1. YScGaN3 (space group P3m1), +0.5% uniaxial strain along [1-100]: PBEsol on HSE06 bands+SOC electron mobility (directional average, 300 K) 269.9 cm²/(V s), longitudinal electron mobility (parallel to stress, 300 K) 251.9 cm²/(V s), average μ<sub>e</sub> perpendicular to the stress direction at room temperature 278.9 cm²/(V s), direction-averaged hole drift mobility at room temperature 129.2 cm²/(V s), 300 K mobility of holes in the loading direction 56.77 cm²/(V s), 300 K mobility of holes averaged over directions perpendicular to the stress 165.4 cm²/(V s)
2. Sr<sub>4</sub>Fe<sub>6</sub>O<sub>13</sub> (space group Iba2): r2SCAN+U E<sub>hull</sub> 26 meV/atom, ρ<sub>calc</sub> 5.09 g/cm³
3. β-yttrium disilicate (space group C2/m), molybdenum incorporated on the yttrium sublattice (MoY), site fraction 1/6: HSE06 calculated width of the largest electronic gap close to E<sub>F</sub> 3.915 eV, calculated electronic gap between occupied and empty levels 3.915 eV, net spin magnetic moment per cell 3 μ_B
4. Pb(OH)I (space group Pnma): r²SCAN compression modulus 25 GPa